Simulation summary

r2SCAN run on (101) orthorhombic Sr2Ge surface (space group Pnma, no. 62), SrGe termination above Sr finished: work function Φ = 2.7 eV
r2SCAN run on TiRh5 (space group Cmmm) finished: V_zz at the Ti nucleus = 1.19 ×10²¹ V/m², η of the EFG at Ti = 0.54, magnitude of the Ti quadrupole coupling constant = 7.08 MHz, highest-frequency Ti NQR line = 1.47 MHz
r2SCAN run on RhIr (space group C2/m, no. 12) finished: real part of the relative permittivity at 633 nm = -31, imaginary relative permittivity (2nk) at 633 nm = 39
r2SCAN run on Sn2OF5 (space group C2/m, no. 12), calculated at 300 K finished: median heat-carrier MFP = 4.3 nm, median speed of heat-carrying phonons = 1.9 km s⁻¹, median phonon scattering time for heat-carrying modes = 2.4 ps